First-principles data

Within r²SCAN+rVV10, Sc2TiN [Immm] is found to have an average volume per atom of 16.9 Å³ per atom. Within r2SCAN, PtAu2Zn2 [Cmmm] is found to have an average volume per atom of 15.8 Å³ per atom. Within rSCAN, SrSiO3 [Pm-3m] (-1.5% biaxial strain in the (001) plane, other dimensions held) is found to have an energy difference ΔE with respect to the unstrained lattice of 7.963 meV per atom and a ⟨σ∥⟩ (tension positive) of -8.601 GPa. BiFeO4 [I4_1/a] was studied in r²SCAN+U, where its closest Fe–O contact distance equals 1.91 Å and its closest Bi–O contact distance equals 2.12 Å. Within r²SCAN+SOC, ThAl4C4 [I4/m] (remark: The undoped crystal's own electrons and holes change the coefficient by 10 μV/K or more up to 10¹⁹ per cm³ at 300 K, up to 10²⁰ at 600 K and up to 10²⁰ at 900 K, and the second set's often at heavier doping and lower temperature too. Those values, of which some even have their sign reversed, hang on the gap, and on giving electrons and holes the same relaxation time. r2SCAN usually makes a gap too narrow. HSE06 gives these bands a gap of 0.35 eV) is found to have a number density of carriers of each sign without doping at 300 K of 2.4e+18 cm^-3, a number density of carriers of each sign without doping at 600 K of 2.9e+19 cm^-3 and a number density of carriers of each sign without doping at 900 K of 8.9e+19 cm^-3. IrCu3Zn4 [Pmma] was studied in r2SCAN, where its density of states at the Fermi energy including spin-orbit interaction equals 0.33 per eV per atom and its cohesive energy with SOC equals 3.14 eV atom⁻¹. LaTe2S [Cmcm] was studied in r²SCAN+rVV10, where its ΔEf equals -1.50 eV atom⁻¹. Within r2SCAN, Cd3BeS4 [I-42m] is found to have an electron Fröhlich parameter αe of 0.642, a polaron binding energy for electrons of 25 meV, an effective mass of the electron polaron of 0.23 m_0, a hole polaron coupling constant (Froehlich alpha) of 1.19, an Eb (hole polaron) of 47 meV and a hole polaron effective mass of 0.90 m_0.